Simulation summary

* NaCl·H2O [Pmma]: r2SCAN+rVV10 hole density of states mass 9.3 m_e, effective density of valence states at 300 K 7.2e+20 per cm³, distance to the next valence band 0.00 eV
* Ni2MnCl6 [C2/m]: r2SCAN+U+rVV10 hole density of states mass 5.1 m_e, effective density of valence states at 300 K 2.9e+20 per cm³, distance to the next valence band of its spin 0.04 eV
* C2H5ClZn [Pbca]: r2SCAN+rVV10 hole density of states mass 13 m_e, effective density of valence states at 300 K 1.2e+21 per cm³, distance to the next valence band 0.00 eV
* GaNH3F3 [Aem2]: r2SCAN+rVV10 hole density of states mass 13 m_e, effective density of valence states at 300 K 1.2e+21 per cm³, distance to the next valence band 0.00 eV